r2SCAN, with HSE06's ε∞ run on Ca5V3O13 (#176) finished: highest Γ-point phonon frequency including LO–TO splitting = 949 cm⁻¹, spectral width with ε′ < 0 between 770 and 1250 cm⁻¹ = 95.8 cm⁻¹
r2SCAN+U+rVV10, with HSE06's ε∞ run on Li7W5O16 (Cm) finished: highest Γ-point phonon frequency including LO–TO splitting = 928 cm⁻¹